According to r2SCAN+rVV10, SnRb4SeCl4 [P21/m] has a cell volume V of 679.0 Å³, a number of formula units Z of 2 and a volume per atom of 33.95 Å³.
At the r²SCAN level, OsMn4Tc3 [Pm] shows a cell volume V of 110.7 Å³ and a number of atoms in the cell of 8.